DFT results

Within r2SCAN meta-GGA, Co$_3$VNb$_2$ (space group P6$_3$/mmc) is found to have a density of 8.64 g/cm³, an energy above competing phases of 15 meV/atom, a cohesive energy of 5.41 eV/atom and a states at Fermi level of 0.94 per eV per atom.

GaZn (space group Cmcm) was studied in r2SCAN meta-GGA, where its density equals 7.01 g/cm³, its energy above competing phases equals 50 meV/atom, its cohesive energy equals 2.11 eV/atom and its states at Fermi level equals 0.27 per eV per atom.

Sn4Pb2STe5 (space group P3m1) was studied in r2SCAN meta-GGA, where its density equals 6.803 g/cm³, its mean distance to the nearest neighbour equals 3.127 Å, its lattice constant a equals 4.478 Å, its lattice constant c equals 21.92 Å and its mean distance from the Pb site to its 6 nearest neighbours equals 3.197 Å.

Tm5Pt2Te2 (space group Cmcm) was studied in HSE06 hybrid DFT, where its density equals 10.76 g/cm³ and its energy above competing phases equals 54 meV/atom.

Within DFT (PBEsol), Sc3Ni7B2 (space group P63/mmc) is found to have a density of 6.69 g/cm³, an energy above competing phases of -13 meV/atom and a states at Fermi level of 0.51 per eV per atom.

Within r2SCAN+rVV10, InLaSb (space group P4/nmm) (no spin) is found to have a density of 6.65 g/cm³, a cohesive energy of 4.19 eV/atom and a states at Fermi level of 0.314 per eV per atom.

NiZnTe$_3$O$_8$ (space group C2) was studied in r2SCAN+U, where its density equals 5.61 g/cm³ and its energy above competing phases equals 1 meV/atom.

Within r2SCAN meta-GGA, WHfO$_4$ (space group I-4m2) is found to have a density of 8.90 g/cm³, an energy above competing phases of 249 meV/atom, a cohesive energy of 6.99 eV/atom and a states at Fermi level of 0.15 per eV per atom.

LiAg₃PbTiO₆ (space group C2) was studied in r2SCAN meta-GGA, where its density equals 6.98 g/cm³, its energy above competing phases equals 32 meV/atom and its cohesive energy equals 4.32 eV/atom.

amorphous As44Ga20Se36 was studied in r2SCAN+rVV10 (remark: a learned potential made the glass), where its density equals 4.71 g/cm³.

amorphous Hf59Ti41 oxide was studied in r2SCAN+rVV10 (remark: a learned potential made the glass), where its density equals 7.32 g/cm³.

Within r2SCAN meta-GGA, ZnRuMnV (space group F-43m) is found to have a density of 8.47 g/cm³.

CuBaGe (space group P-6m2) was studied in r2SCAN meta-GGA, where its density equals 5.826 g/cm³, its mean distance to the nearest neighbour equals 2.799 Å, its lattice constant a equals 4.238 Å, its lattice constant c equals 5.012 Å and its mean distance from the Ba site to its 12 nearest neighbours equals 3.502 Å.

Within r2SCAN+rVV10, amorphous Si23Sb5S62Te10 (remark: a learned potential made the glass) is found to have a density of 2.610 g/cm³, a Young's modulus of 11.607 GPa, a mean coordination of 2.550, a mean bond length of 2.234 Å and a formation energy of -0.456 eV/atom.

AlZn$_2$CuSe$_4$ (space group I-42m) was studied in r2SCAN+rVV10, where its density equals 5.09 g/cm³, its energy above competing phases equals -1 meV/atom and its cohesive energy equals 3.53 eV/atom.

Within r2SCAN meta-GGA, amorphous W80La20 (remark: a learned potential made the glass) is found to have a density of 13.829 g/cm³ and a formation energy of 0.504 eV/atom.